Computed values

r2SCAN gives rock-salt ScSb (under 1.5 GPa) a total EPC strength λ of 0.094 and an electron MFP at 300 K of 32.07 nm.
PBEsol gives B2 ScAg [Pm-3m] (at 2.5 GPa) a total EPC strength λ of 0.382 and an electron MFP at 300 K of 5.007 nm.
r2SCAN gives B2 CoGa a total EPC strength λ of 0.114 and an electron MFP at 300 K of 36.33 nm.
PBEsol gives Zr3NbN4 [Pm-3m] (on the lattice of Ti3NbN4) a total EPC strength λ of 0.862 and an electron MFP at 300 K of 6.688 nm.
PBEsol gives AuCu3-type ScIn₃ [Pm-3m] (in the YIn₃ lattice) a total EPC strength λ of 0.629 and an electron MFP at 300 K of 6.695 nm.
PBEsol gives YCu [Pm-3m] (remark: doubtful) a total EPC strength λ of 0.379.
PBEsol predicts that gray antimony (Sb) (under biaxial strain of -2% in the (10-10) plane) (remark: doubtful) has a total EPC strength λ of 0.202 and an electron MFP at 300 K of 24.57 nm.
PBEsol predicts that β-MoB [Cmcm] has a total EPC strength λ of 0.562 and an electron MFP at 300 K of 6.393 nm.
PBEsol predicts that SrAl2 [Fd-3m] (on the lattice of SrRh2) has a total EPC strength λ of 0.322 and an electron MFP at 300 K of 10.35 nm.
r2SCAN predicts that γ-TiAl [P4/mmm] (-2.4% [110] uniaxial strain) has a total EPC strength λ of 0.397 and an electron MFP at 300 K of 5.838 nm.
PBEsol predicts that rock-salt InSe [Fm-3m] has a total EPC strength λ of 1.242 and an electron MFP at 300 K of 2.898 nm.
r2SCAN predicts that Al1 Li2 Zn1 [F-43m] (superlattice, 1/1 stacking) has a total EPC strength λ of 0.319 and an electron MFP at 300 K of 17.96 nm.
PBEsol gives Nb3Rh [Pm-3n] a total EPC strength λ of 0.758 and an electron MFP at 300 K of 3.732 nm.
r2SCAN predicts that fluorite-type CuAl₂ [Fm-3m] has a total EPC strength λ of 0.268 and an electron MFP at 300 K of 24.10 nm.
PBEsol predicts that Pd [Fm-3m] has a total EPC strength λ of 0.344 and an electron MFP at 300 K of 7.560 nm.
PBEsol gives C4 Ta3 Ti1 [Pm-3m] a total EPC strength λ of 0.612 and an electron MFP at 300 K of 5.595 nm.